{"formula": "HoMn2Si2", "sg": "I4/mmm, tetragonal", "xc": "DFT (r2SCAN)", "remark": "4f moments left out", "magnetic moment [μB/formula unit]": 0.00}
{"formula": "Sn2TeBr2", "sg": "R-3m, rhombohedral", "xc": "r2SCAN+rVV10", "magnetic moment [μB/formula unit]": 0.00}
{"formula": "NbOF3", "sg": "P-421m", "xc": "r2SCAN+rVV10", "magnetic moment [μB/formula unit]": 0.00}
{"formula": "CsKO", "sg": "F-43m, cubic", "xc": "DFT (r2SCAN)", "magnetic moment [μB/formula unit]": 0.00}
{"formula": "CaCu9In2", "sg": "P4/mbm, tetragonal", "xc": "DFT (r2SCAN)", "magnetic moment [μB/formula unit]": 0.00}
{"formula": "Cu2NiTiO4", "sg": "C2/c, monoclinic", "xc": "r2SCAN+U", "magnetic moment [μB/formula unit]": 0.00}
{"formula": "RbAu2Br7", "sg": "C2", "xc": "r2SCAN+rVV10", "magnetic moment [μB/formula unit]": 0.00}
{"formula": "VWSe4", "sg": "P-6m2, hexagonal", "xc": "DFT (r2SCAN)", "remark": "the magnetic order is undecided", "magnetic moment [μB/formula unit]": 1.00}